First-principles data

DFT (r2SCAN) predicts that Ca3Pd6In2 in #229 has an unscreened free-carrier plasma energy ħω_p of 3.35 eV, a lowest plasmon energy ħω_pl of 6.35 eV, a plasmonic quality factor −ε1/ε2 at 633 nm of 0.31, an αs (opaque sample) of 41 %, a T_vis of a 10 nm film of 33 % and an average interband ε₂ between 800 and 2500 nm of 30.

DFT (r2SCAN) gives BaRh6Sb4 in #187 an unscreened free-carrier plasma energy ħω_p of 3.07 eV, a minimum unscreened ħω_p over polarizations of 2.94 eV, a lowest plasmon energy ħω_pl of 16.16 eV, an αs (opaque sample) of 47 %, a T_vis of a 10 nm film of 22 % and a hyperbolic window width of 0.00 eV.

r2SCAN+rVV10 predicts that La4Bi2PN2 in #12 has an unscreened free-carrier plasma energy ħω_p of 2.19 eV, a minimum unscreened ħω_p over polarizations of 0.65 eV, a lowest plasmon energy ħω_pl of 12.41 eV, an αs (opaque sample) of 67 %, a T_vis of a 10 nm film of 53 % and a hyperbolic window width of 0.64 eV.

DFT (r2SCAN) gives YPdAs2 in #139 an unscreened free-carrier plasma energy ħω_p of 4.04 eV, a minimum unscreened ħω_p over polarizations of 2.63 eV, a lowest plasmon energy ħω_pl of 16.29 eV, a plasmonic quality factor −ε1/ε2 at 633 nm of 0.30, an αs (opaque sample) of 38 % and a T_vis of a 10 nm film of 35 %.

DFT (r2SCAN) gives Sc3Pd2CuAl3 in #189 an unscreened free-carrier plasma energy ħω_p of 4.14 eV, a minimum unscreened ħω_p over polarizations of 3.16 eV, a lowest plasmon energy ħω_pl of 13.23 eV, a plasmonic quality factor −ε1/ε2 at 633 nm of 0.12, an αs (opaque sample) of 40 % and a T_vis of a 10 nm film of 23 %.

DFT (r2SCAN) gives Pd3Au2Zn2 in C2/m an unscreened free-carrier plasma energy ħω_p of 6.43 eV, a minimum unscreened ħω_p over polarizations of 5.82 eV, a plasmonic quality factor −ε1/ε2 at 633 nm of 0.36, an αs (opaque sample) of 33 %, a T_vis of a 10 nm film of 30 % and a hyperbolic window width of 0.00 eV.

DFT (r2SCAN) gives La5Mg4Zn4 in #87 an unscreened free-carrier plasma energy ħω_p of 2.29 eV, a minimum unscreened ħω_p over polarizations of 2.22 eV, a lowest plasmon energy ħω_pl of 11.43 eV, a plasmonic quality factor −ε1/ε2 at 633 nm of 0.38, an αs (opaque sample) of 35 % and a T_vis of a 10 nm film of 25 %.

r2SCAN+U+rVV10 predicts that Rb2NiBr6 in Fm-3m has an unscreened free-carrier plasma energy ħω_p of 1.62 eV, a lowest plasmon energy ħω_pl of 1.46 eV, a width of the transparent region above the plasmon frequency of 0.77 eV, an αs (opaque sample) of 73 %, a T_vis of a 10 nm film of 83 % and an average interband ε₂ between 800 and 2500 nm of 8.3.

DFT (r2SCAN) gives Pd2Pt8Zn in #12 an unscreened free-carrier plasma energy ħω_p of 3.73 eV, a minimum unscreened ħω_p over polarizations of 3.33 eV, a plasmonic quality factor −ε1/ε2 at 633 nm of 0.83, an αs (opaque sample) of 24 %, a T_vis of a 10 nm film of 17 % and a hyperbolic window width of 0.00 eV.

DFT (r2SCAN) gives Pt2Ga in #194 an unscreened free-carrier plasma energy ħω_p of 5.49 eV, a minimum unscreened ħω_p over polarizations of 3.75 eV, a lowest plasmon energy ħω_pl of 19.13 eV, an αs (opaque sample) of 39 %, a T_vis of a 10 nm film of 22 % and a hyperbolic window width of 0.00 eV.

DFT (r2SCAN) gives YMg9Au3 in #12 an unscreened free-carrier plasma energy ħω_p of 4.66 eV, a minimum unscreened ħω_p over polarizations of 4.48 eV, a lowest plasmon energy ħω_pl of 10.66 eV, a plasmonic quality factor −ε1/ε2 at 633 nm of 0.60, an αs (opaque sample) of 27 % and a T_vis of a 10 nm film of 24 %.

r2SCAN+rVV10 gives Ca7Bi3N2 in I4/mmm an unscreened free-carrier plasma energy ħω_p of 2.06 eV, a minimum unscreened ħω_p over polarizations of 1.46 eV, a lowest plasmon energy ħω_pl of 12.56 eV, an αs (opaque sample) of 73 %, a T_vis of a 10 nm film of 77 % and a hyperbolic window width of 0.00 eV.

DFT (r2SCAN) gives Pd6SnB2 in #12 an unscreened free-carrier plasma energy ħω_p of 5.90 eV, a minimum unscreened ħω_p over polarizations of 5.13 eV, a plasmonic quality factor −ε1/ε2 at 633 nm of 0.22, an αs (opaque sample) of 38 %, a T_vis of a 10 nm film of 32 % and a hyperbolic window width of 0.00 eV.

r2SCAN+rVV10 gives La4Zn3Sb8 in I-42m an unscreened free-carrier plasma energy ħω_p of 4.24 eV, a minimum unscreened ħω_p over polarizations of 1.46 eV, a lowest plasmon energy ħω_pl of 14.11 eV, an αs (opaque sample) of 51 %, a T_vis of a 10 nm film of 26 % and a hyperbolic window width of 0.42 eV.

r2SCAN+rVV10 gives AsTe in #139 an unscreened free-carrier plasma energy ħω_p of 7.90 eV, a minimum unscreened ħω_p over polarizations of 7.62 eV, a lowest plasmon energy ħω_pl of 17.84 eV, a plasmonic quality factor −ε1/ε2 at 633 nm of 2.1, an αs (opaque sample) of 18 % and a T_vis of a 10 nm film of 23 %.

DFT (r2SCAN) predicts that Pt3Zn in #139 has an unscreened free-carrier plasma energy ħω_p of 3.81 eV, a minimum unscreened ħω_p over polarizations of 2.49 eV, a plasmonic quality factor −ε1/ε2 at 633 nm of 0.32, an αs (opaque sample) of 31 %, a T_vis of a 10 nm film of 14 % and a hyperbolic window width of 0.00 eV.

r2SCAN+rVV10 predicts that TaSe2S in Cmcm has an unscreened free-carrier plasma energy ħω_p of 3.85 eV, a minimum unscreened ħω_p over polarizations of 1.18 eV, a lowest plasmon energy ħω_pl of 21.50 eV, an αs (opaque sample) of 58 %, a T_vis of a 10 nm film of 50 % and a hyperbolic window width of 0.88 eV.

DFT (r2SCAN) predicts that BaCaLa2Pt in #123 has an unscreened free-carrier plasma energy ħω_p of 2.68 eV, a minimum unscreened ħω_p over polarizations of 2.38 eV, a lowest plasmon energy ħω_pl of 9.58 eV, a plasmonic quality factor −ε1/ε2 at 633 nm of 0.27, an αs (opaque sample) of 43 % and a T_vis of a 10 nm film of 36 %.

DFT (r2SCAN) predicts that YAg8In3 in #156 has an unscreened free-carrier plasma energy ħω_p of 3.70 eV, a minimum unscreened ħω_p over polarizations of 3.63 eV, a lowest plasmon energy ħω_pl of 9.38 eV, a plasmonic quality factor −ε1/ε2 at 633 nm of 1.2, an αs (opaque sample) of 23 % and a T_vis of a 10 nm film of 23 %.

DFT (r2SCAN) predicts that La2Cu3Ga5 in Ibam has an unscreened free-carrier plasma energy ħω_p of 4.38 eV, a minimum unscreened ħω_p over polarizations of 4.20 eV, a lowest plasmon energy ħω_pl of 13.48 eV, a plasmonic quality factor −ε1/ε2 at 633 nm of 0.04, an αs (opaque sample) of 40 % and a T_vis of a 10 nm film of 26 %.

DFT (r2SCAN) gives NbNiPd in #59 an unscreened free-carrier plasma energy ħω_p of 5.27 eV, a minimum unscreened ħω_p over polarizations of 3.47 eV, a lowest plasmon energy ħω_pl of 11.67 eV, an αs (opaque sample) of 41 %, a T_vis of a 10 nm film of 17 % and a hyperbolic window width of 0.00 eV.

DFT (r2SCAN) gives Er3Ni6Si2 in #229 an unscreened free-carrier plasma energy ħω_p of 1.56 eV, a lowest plasmon energy ħω_pl of 15.86 eV, a plasmonic quality factor −ε1/ε2 at 633 nm of 0.45, an αs (opaque sample) of 40 %, a T_vis of a 10 nm film of 20 % and an average interband ε₂ between 800 and 2500 nm of 43.

DFT (r2SCAN) gives HoFeSi in #129 an unscreened free-carrier plasma energy ħω_p of 2.77 eV, a minimum unscreened ħω_p over polarizations of 1.81 eV, a lowest plasmon energy ħω_pl of 16.32 eV, an αs (opaque sample) of 50 %, a T_vis of a 10 nm film of 36 % and a hyperbolic window width of 0.00 eV.

DFT (r2SCAN) gives MoNi2Pt in #62 an unscreened free-carrier plasma energy ħω_p of 3.52 eV, a minimum unscreened ħω_p over polarizations of 2.15 eV, an αs (opaque sample) of 35 %, a T_vis of a 10 nm film of 8 %, a hyperbolic window width of 0.00 eV and an average interband ε₂ between 800 and 2500 nm of 48.